- zinc-blende ZnTe (space group F-43m, No. 216), migration of the Au interstitial, singly negative: r²SCAN 3D migration barrier 0.55 eV
- zinc-blende gallium(III) phosphide, migration of the Cl interstitial, singly negative: RPA+ on HSE06's orbitals (remark: not checked against measurements) 3D migration barrier 0.68 eV
- α-quartz germanium oxide, migration of the B interstitial, singly positive: HSE (remark: this method missed its lab check) 3D migration barrier 2.89 eV
- orthorhombic disilicon dinitride oxide, migration of the Cu interstitial, singly positive: r²SCAN (remark: this method missed its lab check) diffusion barrier along [0 0 1] 0.24 eV